Computed values

Calculations on cubic ScSn2TaO6 (Fm-3m, No. 225) with DFT (PBEsol) yield a unit cell volume of 527.3 Å³ and a number of formula units Z of 4.
Calculations on triclinic Cu3Mo2O8(OH)2 (P-1, No. 2) with r²SCAN+U yield a unit cell volume (Z = 1) of 207.4 Å³.
Calculations on WC-type TaC (P-6m2) with PET-OMAD-S (machine-learned potential) yield a unit cell volume of 22.64 Å³, a number of formula units Z of 1 and a volume per atom of 11.32 Å³.
With DFT (r2SCAN), we obtain for orthorhombic Ti2Fe3Al (Cmcm, No. 63) a unit cell volume (Z = 4) of 328.6 Å³.
Calculations on half-Heusler LiCdSb with B3PW91 yield a unit cell volume (Z = 4) of 301.0 Å³.
Calculations on K2CuCoF6 (P4/mmm) with r²SCAN+U yield a unit cell volume (Z = 1) of 131.8 Å³ and a volume per atom of 13.18 Å³.
With MS2, we obtain for orthorhombic CdHgSSe (Pmm2, No. 25) a unit cell volume of 109.3 Å³ and a number of formula units Z of 1.
With r²SCAN+rVV10, we obtain for rhombohedral CsHoTe2 (R-3m, No. 166) a unit cell volume (hexagonal axes) of 460.1 Å³ and a number of atoms in the cell of 12.
With revPBE, we obtain for Ta4AlC3 MAX phase a unit cell volume of 207.8 Å³, a number of formula units Z of 2 and a volume per atom of 12.99 Å³.
With DFT (PBE), we obtain for tetragonal NbTaAl2 (I4/mmm, No. 139) a unit cell volume (8 atoms) of 134.6 Å³.
Calculations on zircon-type YVO4 with DFT (r2SCAN) yield a unit cell volume of 319.3 Å³ and a number of atoms in the cell of 24.
With DFT (PBEsol), we obtain for Rb2Cu2Ti2PN3 (Fmm2) a unit cell volume (40 atoms) of 727.7 Å³ and a volume per atom of 18.19 Å³.